{"compound": "NbAlLi4O6", "space_group": "C2", "method": "r²SCAN", "electron density of states mass [m_e]": 4.8, "effective density of conduction states at 300 K [per cm³]": 2.6e+20, "distance to the next conduction band [eV]": 0.28, "hole mass [m_e]": 2.3, "hole density of states mass [m_e]": 6.9, "effective density of valence states at 300 K [per cm³]": 4.5e+20}
{"compound": "Ho3Si3O10F", "space_group": "P2_1/c", "method": "r²SCAN", "electron density of states mass [m_e]": 0.50, "effective density of conduction states at 300 K [per cm³]": 8.8e+18, "distance to the next conduction band [eV]": 0.49, "hole mass [m_e]": 7.4, "hole density of states mass [m_e]": 11, "effective density of valence states at 300 K [per cm³]": 8.9e+20}
{"compound": "URbCsO4", "space_group": "I4mm", "method": "r²SCAN", "electron density of states mass [m_e]": 48, "effective density of conduction states at 300 K [per cm³]": 8.5e+21, "distance to the next conduction band [eV]": 0.08, "hole mass [m_e]": 2.4, "hole density of states mass [m_e]": 2.4, "effective density of valence states at 300 K [per cm³]": 9.4e+19}
{"compound": "NbAuF10", "space_group": "P-1", "method": "r2SCAN+rVV10", "electron density of states mass [m_e]": 10, "effective density of conduction states at 300 K [per cm³]": 8.5e+20, "distance to the next conduction band [eV]": 0.00, "hole density of states mass [m_e]": 27, "effective density of valence states at 300 K [per cm³]": 3.6e+21, "distance to the next valence band [eV]": 0.10}
{"compound": "PaAc2RbS6", "space_group": "R3", "method": "r2SCAN+rVV10", "electron density of states mass [m_e]": 31, "effective density of conduction states at 300 K [per cm³]": 4.3e+21, "distance to the next conduction band [eV]": 0.18, "hole mass [m_e]": 4.0, "hole density of states mass [m_e]": 3.4, "effective density of valence states at 300 K [per cm³]": 1.6e+20}
{"compound": "LuCaNaH6", "space_group": "P-6", "method": "r²SCAN", "electron density of states mass [m_e]": 3.4, "effective density of conduction states at 300 K [per cm³]": 1.6e+20, "distance to the next conduction band [eV]": 0.65, "hole mass [m_e]": 1.7, "hole density of states mass [m_e]": 4.2, "effective density of valence states at 300 K [per cm³]": 2.1e+20}
{"compound": "ZnGdTlS3", "space_group": "Cmcm", "method": "r2SCAN+rVV10", "electron density of states mass [m_e]": 2.9, "effective density of conduction states at 300 K [per cm³]": 1.3e+20, "distance to the next conduction band of its spin [eV]": 0.00, "hole mass [m_e]": 1.0, "hole density of states mass [m_e]": 1.4, "effective density of valence states at 300 K [per cm³]": 4.3e+19}
{"compound": "Sn3NaK3Se8", "space_group": "P4/nbm", "method": "r2SCAN+rVV10", "electron density of states mass [m_e]": 0.48, "effective density of conduction states at 300 K [per cm³]": 8.5e+18, "distance to the next conduction band [eV]": 0.00, "hole mass [m_e]": 1.8, "hole density of states mass [m_e]": 5.6, "effective density of valence states at 300 K [per cm³]": 3.3e+20}
{"compound": "Ruddlesden-Popper Cd2Rb3Cl7", "method": "r2SCAN+rVV10", "electron density of states mass [m_e]": 0.53, "effective density of conduction states at 300 K [per cm³]": 9.7e+18, "distance to the next conduction band [eV]": 1.15, "hole mass [m_e]": 1.9, "hole density of states mass [m_e]": 11, "effective density of valence states at 300 K [per cm³]": 9.5e+20}
{"compound": "InPS4", "space_group": "C222_1", "method": "r2SCAN+rVV10", "electron density of states mass [m_e]": 0.73, "effective density of conduction states at 300 K [per cm³]": 1.6e+19, "distance to the next conduction band [eV]": 0.01, "hole mass [m_e]": 1.1, "hole density of states mass [m_e]": 1.0, "effective density of valence states at 300 K [per cm³]": 2.6e+19}
{"compound": "ordered Cs0.25K0.5Li0.25H", "space_group": "Cmcm", "method": "r²SCAN", "electron density of states mass [m_e]": 0.72, "effective density of conduction states at 300 K [per cm³]": 1.5e+19, "distance to the next conduction band [eV]": 0.26, "hole mass [m_e]": 3.6, "hole density of states mass [m_e]": 6.3, "effective density of valence states at 300 K [per cm³]": 4e+20}
{"compound": "Cs3Ge2Cl7", "space_group": "I4/mmm", "method": "r2SCAN+rVV10", "electron density of states mass [m_e]": 0.94, "effective density of conduction states at 300 K [per cm³]": 2.3e+19, "distance to the next conduction band [eV]": 0.00, "hole mass [m_e]": 0.19, "hole density of states mass [m_e]": 0.52, "effective density of valence states at 300 K [per cm³]": 9.5e+18}
{"compound": "Ca2SnTe3", "space_group": "Immm", "method": "r2SCAN+rVV10", "electron density of states mass [m_e]": 0.99, "effective density of conduction states at 300 K [per cm³]": 2.5e+19, "distance to the next conduction band [eV]": 0.83, "hole mass [m_e]": 0.31, "hole density of states mass [m_e]": 1.9, "effective density of valence states at 300 K [per cm³]": 6.4e+19}
{"compound": "C14H15FO3S", "space_group": "P-1", "method": "r2SCAN+rVV10", "electron density of states mass [m_e]": 12, "effective density of conduction states at 300 K [per cm³]": 1e+21, "distance to the next conduction band [eV]": 0.06, "hole mass [m_e]": 12, "hole density of states mass [m_e]": 10, "effective density of valence states at 300 K [per cm³]": 8.2e+20}
{"compound": "Na2LiPuI6", "space_group": "R3", "method": "r2SCAN+rVV10", "electron density of states mass [m_e]": 12, "effective density of conduction states at 300 K [per cm³]": 1.1e+21, "distance to the next conduction band of its spin [eV]": 0.00, "distance to the conduction bottom of the other spin [eV]": 1.71, "hole density of states mass [m_e]": 17, "effective density of valence states at 300 K [per cm³]": 1.7e+21}
{"compound": "NbLaSr2O6", "space_group": "P2_1/c", "method": "r²SCAN", "electron density of states mass [m_e]": 1.1, "effective density of conduction states at 300 K [per cm³]": 2.7e+19, "distance to the next conduction band [eV]": 0.10, "hole mass [m_e]": 5.5, "hole density of states mass [m_e]": 11, "effective density of valence states at 300 K [per cm³]": 9.5e+20}
{"compound": "Rh4Ta3LiSb4", "space_group": "I-42m", "method": "r²SCAN", "electron density of states mass [m_e]": 0.50, "effective density of conduction states at 300 K [per cm³]": 9e+18, "distance to the next conduction band [eV]": 0.34, "hole mass [m_e]": 0.74, "hole density of states mass [m_e]": 2.1, "effective density of valence states at 300 K [per cm³]": 7.9e+19}
{"compound": "Rb2KRhH6", "space_group": "Fm-3m", "method": "r²SCAN", "electron density of states mass [m_e]": 1.3, "effective density of conduction states at 300 K [per cm³]": 3.9e+19, "distance to the next conduction band [eV]": 1.35, "distance to the next valence band [eV]": 0.00}
{"compound": "PuPdCd2O6", "space_group": "C2/m", "method": "r²SCAN", "electron density of states mass [m_e]": 4.7, "effective density of conduction states at 300 K [per cm³]": 2.6e+20, "distance to the next conduction band of its spin [eV]": 0.08, "hole mass [m_e]": 3.5, "hole density of states mass [m_e]": 7.1, "effective density of valence states at 300 K [per cm³]": 4.7e+20}
{"compound": "SrRu2O6", "space_group": "P-31m", "method": "r²SCAN", "electron density of states mass [m_e]": 5.8, "effective density of conduction states at 300 K [per cm³]": 3.5e+20, "distance to the next conduction band of its spin [eV]": 0.08, "hole mass [m_e]": 1.8, "hole density of states mass [m_e]": 5.0, "effective density of valence states at 300 K [per cm³]": 2.8e+20}
{"compound": "WVF6", "space_group": "R-3", "method": "r2SCAN+U", "electron density of states mass [m_e]": 3.0, "effective density of conduction states at 300 K [per cm³]": 1.3e+20, "distance to the next conduction band of its spin [eV]": 3.04, "distance to the conduction bottom of the other spin [eV]": 1.81, "hole mass [m_e]": 12, "hole density of states mass [m_e]": 20}
{"compound": "Mo2ScLiO8", "space_group": "P-3m1", "method": "r²SCAN", "electron density of states mass [m_e]": 6.6, "effective density of conduction states at 300 K [per cm³]": 4.2e+20, "distance to the next conduction band [eV]": 0.00, "hole mass [m_e]": 3.3, "hole density of states mass [m_e]": 12, "effective density of valence states at 300 K [per cm³]": 1.1e+21}
{"compound": "VRbFrSe3", "space_group": "C2/m", "method": "r2SCAN+rVV10", "electron density of states mass [m_e]": 3.7, "effective density of conduction states at 300 K [per cm³]": 1.8e+20, "distance to the next conduction band of its spin [eV]": 0.02, "hole mass [m_e]": 7.1, "hole density of states mass [m_e]": 8.4, "effective density of valence states at 300 K [per cm³]": 6.1e+20}
{"compound": "C7H12INO", "space_group": "P-1", "method": "r2SCAN+rVV10", "electron density of states mass [m_e]": 8.6, "effective density of conduction states at 300 K [per cm³]": 6.3e+20, "distance to the next conduction band [eV]": 0.60, "hole mass [m_e]": 5.3, "hole density of states mass [m_e]": 4.0, "effective density of valence states at 300 K [per cm³]": 2e+20}
{"compound": "Tl2CdCoF6", "space_group": "R-3m", "method": "r2SCAN+U", "electron density of states mass [m_e]": 0.60, "effective density of conduction states at 300 K [per cm³]": 1.2e+19, "distance to the next conduction band of its spin [eV]": 0.20, "hole mass [m_e]": 46, "hole density of states mass [m_e]": 21, "effective density of valence states at 300 K [per cm³]": 2.4e+21}
{"compound": "BiGeTe3", "space_group": "P-31m", "method": "r2SCAN+rVV10", "electron density of states mass [m_e]": 0.32, "effective density of conduction states at 300 K [per cm³]": 4.6e+18, "distance to the next conduction band [eV]": 0.61, "hole mass [m_e]": 0.47, "hole density of states mass [m_e]": 0.70, "effective density of valence states at 300 K [per cm³]": 1.5e+19}
{"compound": "Ce3AgGeS7", "space_group": "P63", "method": "r²SCAN", "electron density of states mass [m_e]": 13, "effective density of conduction states at 300 K [per cm³]": 1.1e+21, "distance to the next conduction band of its spin [eV]": 0.00, "distance to the conduction bottom of the other spin [eV]": 0.36, "hole density of states mass [m_e]": 27, "effective density of valence states at 300 K [per cm³]": 3.6e+21}
{"compound": "C18H12Dy2O14", "space_group": "P-1", "method": "r2SCAN+rVV10", "electron density of states mass [m_e]": 3.1, "effective density of conduction states at 300 K [per cm³]": 1.3e+20, "distance to the next conduction band [eV]": 0.22, "hole mass [m_e]": 33, "hole density of states mass [m_e]": 15, "effective density of valence states at 300 K [per cm³]": 1.5e+21}
{"compound": "Hg(OH)F (mercury(II) hydroxide fluoride)", "space_group": "P2_12_12_1", "method": "r²SCAN", "electron density of states mass [m_e]": 0.59, "effective density of conduction states at 300 K [per cm³]": 1.1e+19, "distance to the next conduction band [eV]": 2.80, "hole mass [m_e]": 2.1, "hole density of states mass [m_e]": 4.0, "effective density of valence states at 300 K [per cm³]": 2e+20}
{"compound": "PbOs(PO4)2", "space_group": "C2/m", "method": "r²SCAN", "electron density of states mass [m_e]": 6.4, "effective density of conduction states at 300 K [per cm³]": 4e+20, "distance to the next conduction band of its spin [eV]": 0.10, "hole mass [m_e]": 2.2, "hole density of states mass [m_e]": 4.0, "effective density of valence states at 300 K [per cm³]": 2e+20}
{"compound": "NpCaSr2O6", "space_group": "P2_1/c", "method": "r²SCAN", "electron density of states mass [m_e]": 6.0, "effective density of conduction states at 300 K [per cm³]": 3.7e+20, "distance to the next conduction band of its spin [eV]": 0.00, "distance to the conduction bottom of the other spin [eV]": 0.09, "hole density of states mass [m_e]": 33, "effective density of valence states at 300 K [per cm³]": 4.8e+21}
{"compound": "Er6CoBr10", "space_group": "P-1", "method": "r2SCAN+rVV10", "electron density of states mass [m_e]": 5.1, "effective density of conduction states at 300 K [per cm³]": 2.9e+20, "distance to the next conduction band of its spin [eV]": 0.61, "distance to the conduction bottom of the other spin [eV]": 0.80, "hole mass [m_e]": 1.5, "hole density of states mass [m_e]": 2.1}